Calculated properties

Crystal & Space group & System & Functional & Highest power factor over relaxation time (300 K) [×10¹⁰ W/(m K² s)] & Highest power factor over relaxation time (600 K) [×10¹⁰ W/(m K² s)] & Highest power factor over relaxation time (900 K) [×10¹⁰ W/(m K² s)] \\
\hline
CuPtAsS2 & Cmc21 & holes & HSE06 with spin–orbit coupling & 3.4 & 11 & 24 \\
Te2SeO7 & Pmn2_1, no. 31 & p-type carriers & HSE06 with spin–orbit coupling & 5.8 & 13 & 17 \\